Simulation summary

[r2SCAN+rVV10] CaNbP (P4/nmm): unit-cell volume = 119.6 Å³, number of formula units Z = 2, volume per atom = 19.94 Å³
[r2SCAN] ScRh2Cu (P4/mmm): volume of the unit cell = 57.39 Å³, number of formula units Z = 1, volume per atom = 14.35 Å³
[PBE+D3(BJ)] TiW2NbS8 (P3m1): conventional cell volume = 214.5 Å³, number of atoms in the cell = 12
[EAM (force field)] Ni3Fe (R-3m): unit-cell volume (hexagonal axes) = 132.6 Å³, number of formula units Z = 3, volume per atom = 11.05 Å³
[CHGNet 0.3.0 (machine-learned potential)] CuGaS2 (P4/mmm): volume of the conventional unit cell = 66.01 Å³, number of formula units Z = 1
[r2SCAN] AcInO3 (Pnma): cell volume V = 294.6 Å³, number of formula units Z = 4
[r2SCAN] Sc4TiSb5 (I4/mmm): volume of the conventional unit cell = 493.8 Å³, number of atoms in the cell = 20
[r2SCAN+rVV10] Ca3Ag2Zn2P4 (P-3m1): unit cell volume (11 atoms) = 219.9 Å³
[PBEsol] Ni3Pb2S2 (R-3m): unit cell volume (hexagonal axes, Z = 3) = 360.2 Å³
[PBE] HgInAlO4 (R3m): unit cell volume (hexagonal axes, Z = 3) = 270.3 Å³, volume per atom = 12.87 Å³
[PBEsol] HfCu6Ga2Al2Ge2 (Immm): unit-cell volume = 360.9 Å³, number of formula units Z = 2, volume per atom = 13.88 Å³
[HSE06] CdMg2SSe2 (Imm2): unit cell volume (12 atoms) = 311.5 Å³, volume per atom = 25.96 Å³
[PBEsol] Sr3Sc2O6 (I4/mmm): volume of the unit cell (22 atoms) = 324.2 Å³, volume per atom = 14.74 Å³
[r2SCAN] Co2P (Fm-3m): cell volume (Z = 4) = 133.1 Å³
[PBEsol] Be (P63/mmc): unit-cell volume = 15.71 Å³, number of atoms in the cell = 2
[r2SCAN] Sr11Os4O24 (I41/a): volume of the conventional unit cell = 2192 Å³, number of atoms in the cell = 156
[LDA] B4Al2N5P (P3m1): cell volume = 98.89 Å³, number of atoms in the cell = 12
[LDA] ordered Sc0.5Ga0.5N (P4/mmm): unit cell volume = 40.87 Å³, number of atoms in the cell = 4
[r2SCAN+rVV10] ZrSiSe (P4/nmm): cell volume V = 110.9 Å³, number of formula units Z = 2
[HSEsol] Zr3In2Zn (P4/mmm): volume of the unit cell = 120.6 Å³, number of atoms in the cell = 6, volume per atom = 20.10 Å³
[MACE-MPA-0 (machine-learned potential)] SrTe2 (C2/c) (remark: doubtful): volume of the unit cell = 441.5 Å³, number of atoms in the cell = 12, volume per atom = 36.79 Å³
[PBE] Li2TaNbO6 (R3): unit-cell volume (hexagonal axes) = 327.3 Å³, number of formula units Z = 3, volume per atom = 10.91 Å³
[r2SCAN] U (Cmcm): unit-cell volume (4 atoms) = 78.36 Å³
[HISS] Ga8N5P3 (P3m1): unit cell volume (16 atoms) = 225.5 Å³
[r2SCAN+D3(BJ)] ordered Ba0.5Sr0.5CaOTe (P3m1): conventional cell volume (8 atoms) = 233.0 Å³
[r2SCAN] LaNiCu (C2/m): volume of the conventional unit cell (12 atoms) = 228.2 Å³
[PBE] IrF4 (Fdd2): unit cell volume = 556.8 Å³, number of formula units Z = 8
[GFN1-xTB (tight binding)] WTiSSe3 (P3m1): volume of the unit cell (Z = 1) = 109.2 Å³, volume per atom = 18.20 Å³
[AM05] cubic LaAlO3 (Pm-3m): unit-cell volume = 53.66 Å³, number of formula units Z = 1
[r2SCAN+U] Li3CrO4 (Pc): conventional cell volume = 166.1 Å³, number of formula units Z = 2
[r2SCAN] MnCu5Al6 (Immm): cell volume (24 atoms) = 310.3 Å³, volume per atom = 12.93 Å³
[PET-MAD-S 1.6 (machine-learned potential)] YCu3Zn2 (Cmmm): unit-cell volume = 183.5 Å³, number of formula units Z = 2